r2SCAN run on tetragonal Zn2GeSiAs4 (space group I-42m), calculated at 300 K finished: frequency below which heat is carried in 100 nm grains (50%) = 73 cm-1, frequency below which heat is carried in 100 nm grains (90%) = 163 cm-1
r2SCAN run on triclinic Zn13Rh2 (space group P-1) finished: resistivity times mean free path along worst axis = 19.6 ×10⁻¹⁶ Ω m²
LDA (VWN) run on tetragonal ordered Zr2.5Ti0.5Sn (space group I4/mmm), [001]–[110] shear strain: +1.5% finished: theoretical band gap = 0.00 eV
PBEsol run on LaTi3TaN5 (space group Pmmn) finished: density = 8.01 g/cm³, energy above competing phases = 71 meV/atom, states at Fermi level = 0.32 per eV per atom
r2SCAN run on orthorhombic Ag2Co2La7 (space group Imm2) finished: formation energy = -0.04 eV/atom
QSGW run on hexagonal BaBr2, -3% uniaxial strain parallel to [1-100] finished: theoretical band gap = 6.67 eV
Tersoff (force field) run on rhombohedral ordered Ge0.3Si0.7 (space group R3m) finished: bulk modulus = 91 GPa
r2SCAN run on triclinic ordered Hf0.25Zr0.75O2 (space group P1), calculated at 600 K finished: lattice thermal conductivity (a) = 4.1 W/(m K), lattice thermal conductivity (b) = 4.6 W/(m K), lattice thermal conductivity (c) = 4.1 W/(m K)
r2SCAN run on hexagonal In3IrSr2 (space group P63/mmc) finished: quadrupole coupling size (In) = 256 MHz, highest NQR line (In) = 42.7 MHz
r2SCAN run on trigonal PtAs (space group P-3m1), Pt-site Cu, substituted fraction x = 1/18 finished: substitution energy = 1.21 eV
r2SCAN run on Mg2SnGeN4 (space group Pc) finished: density = 4.80 g/cm³, energy above competing phases = 6 meV/atom, cohesive energy = 4.33 eV/atom
r2SCAN+rVV10 run on RuAl(110) on TaB(101) (CrB structure) finished: work of separation = 4.22 J/m², work of adhesion (at most twice the metal's surface energy) = 4.22 J/m², contact angle = 56 degrees, spacing = 1.79 Å